Calculated properties

GFN1-xTB (tight binding) predicts that wurtzite AlAs (P63mc) has a unit cell volume of 86.77 Å³, a number of atoms in the cell of 4 and a volume per atom of 21.69 Å³. EAM (force field) predicts that Ta3Mo (P4/nmm, tetragonal) has a unit cell volume of 138.8 Å³ and a number of atoms in the cell of 8. r2SCAN gives ScRh3Ge (P4/nmm, tetragonal) a unit cell volume (10 atoms) of 156.9 Å³ and a volume per atom of 15.69 Å³. SevenNet-l3i5 (machine-learned potential) gives LiAuTa2O6 (R3, rhombohedral) a cell volume V (hexagonal axes) of 359.6 Å³, a number of atoms in the cell of 30 and a volume per atom of 11.99 Å³. PBEsol gives zinc-blende ZnS (F-43m) a unit cell volume (8 atoms) of 153.9 Å³. revPBE predicts that BaTe4O9 (C2/c, monoclinic) has a conventional cell volume (112 atoms) of 2167 Å³. r2SCAN+rVV10 predicts that K16Cd8OTe15 (P-1) has a unit cell volume (80 atoms) of 2900 Å³ and a volume per atom of 36.25 Å³. r2SCAN+D3(BJ) predicts that In4S2Se3Te (Pm, monoclinic) has a unit cell volume (10 atoms) of 266.1 Å³.